First-principles data

A (0001)-oriented film of scandium nickel silicide (Sc2Ni6Si) (approximately 11 Å thick, indexed in the unit cell of the ordered structure) was studied in PBEsol+DMFT, where its electronic heat capacity coefficient γ equals 7.974 mJ/(mol K²).

the Rh-Ir compound Rh5Ir in C2/m was studied in DFT (r2SCAN), where its energy above hull equals 2 meV/atom, its cohesive energy equals 5.73 eV/atom, its states at Fermi level equals 1.16 per eV per atom, its unenhanced Sommerfeld coefficient equals 16.38 mJ/(mol K²), its density equals 14.18 g/cm³ and its formation energy with spin-orbit coupling equals -0.021 eV/atom.

holmium cobalt germanide (HoCo2Ge2) in I4/mmm was studied in DFT (r2SCAN), where its energy above hull equals 0.0 meV/atom, its states at Fermi level equals 0.48 per eV per atom, its unenhanced Sommerfeld coefficient equals 5.65 mJ/(mol K²), its density equals 9.13 g/cm³ and its net moment without 4f moments equals 0.00 μB per formula unit.

CaGeO3 in I41/a was studied in r²SCAN, quasi-harmonic to first order, at constant pressure, with the electrons' part, if any, where its heat capacity at constant pressure at 300 K by r2SCAN equals 94.5 J/(mol K).

Within DFT (r2SCAN), lanthanum titanium niobium germanide (LaTiNbGe2) in I-4m2 is found to have an energy above hull of 69 meV/atom, a cohesive energy of 5.27 eV/atom, a states at Fermi level of 0.57 per eV per atom, an unenhanced Sommerfeld coefficient of 6.70 mJ/(mol K²) and a density of 6.79 g/cm³.

Ba2Zn2Sb2O in P63/mmc was studied in r²SCAN+rVV10, where its isochoric heat capacity (50 K) equals 70.7 J/(mol K), its isochoric heat capacity (100 K) equals 123.9 J/(mol K), its isochoric heat capacity (200 K) equals 156.1 J/(mol K), its isochoric heat capacity (298 K) equals 165.2 J/(mol K), its isochoric heat capacity (600 K) equals 172.2 J/(mol K) and its isochoric heat capacity (1000 K) equals 173.6 J/(mol K).

Within r²SCAN+U, Ce3NbO6Cl3 in P63/m is found to have an energy above hull of 0.0 meV/atom, a states at Fermi level of 0.92 per eV per atom, an unenhanced Sommerfeld coefficient of 28.1 mJ/(mol K²) and a density of 5.90 g/cm³.

the Y-Fe-Ni-Ga compound YFe2NiGa4 in R-3m was studied in PBEsol+DMFT, where its electronic heat capacity coefficient γ equals 36.552 mJ/(mol K²).